DFT results

Calculations on orthorhombic BaAu2SiS4 (space group #20) with r2SCAN yield a cell volume per atom of 24.4 Å³ per atom.
With HSE06, we obtain for YRuZn4 (space group F-43m) a min. optical phonon freq. at Γ (imag. as negative) of 98.32 1/cm.
Calculations on tetragonal ScCrPd14 (space group #123) with r2SCAN yield a Sc-3d N(E_F) per eV per Sc atom of 0.14, a Cr-3d N(E_F) per eV per Cr atom of 1.88 and a Pd-4d N(E_F) per eV per Pd atom of 1.17.
With PBEsol+D3(BJ), we obtain for Al3AsSb2 (space group I-4m2) (+3% uniaxial strain along [001]) a cell volume per atom of 26.4 Å³ per atom.
With PBEsol, we obtain for MgVB4 (space group P6/mmm) a ρ_calc of 3.83 g/cm^3, an energy relative to the most stable decomposition products of 21 meV/atom and a density of states at the Fermi energy of 0.47 per eV per atom.
With HSE06, we obtain for orthorhombic MnMoTeO6 (space group #18) a computed minimum direct band gap of 3.34 eV and a computed band gap in the presence of spin-orbit coupling of 3.23 eV.
With r²SCAN + spin-orbit coupling, we obtain for electrons in LaAg5F8 (space group I-4m2) a Seebeck coefficient at 300 K and a carrier concentration of 1e+18 cm⁻³ of -420 μV/K, a Seebeck coefficient at 300 K and a carrier concentration of 1e+19 cm⁻³ of -227 μV/K and a Seebeck coefficient at 300 K and a carrier concentration of 1e+20 cm⁻³ of -76 μV/K.
With r2SCAN, we obtain for Cu2RuO4 (space group P-1) a formation enthalpy of -0.90 eV per atom.
With PBEsol, we obtain for tetragonal MnCo2Ni9 (space group #123) (at 4 GPa) (remark: doubtful) an electronic density of states near the Fermi level (within about 0.4 eV) of 1.245 states/eV per atom.
With PBEsol, we obtain for rhombohedral Cr2Te3 (space group #148) (on the lattice of Ti2Te3) an average distance from each atom to its closest neighbor of 2.682 Å and a Cr-site bond distance averaged over the first neighbor shell of 2.772 Å.
With r²SCAN+rVV10, we obtain for the (011) face of monoclinic C12H10N2O4SZn (space group #15) (top layer H (out of CH3), then N (out of HNO), CH (out of C2H), C (out of C2H), H, HO (out of HNO), CH2 (out of CH3) and H, from the bulk band edges) a surface electron affinity (EA) of 4.06 eV.
Calculations on monoclinic ScMo5 (space group #12) (-1.5% biaxial strain in the (001) plane) with HSE06 yield an electronic density of states near the Fermi level (within about 0.2 eV) of 0.543 states/eV per atom, a strain energy of 9.647 meV/atom and an average of the two in-plane principal stresses (tension taken as positive) of -6.640 GPa.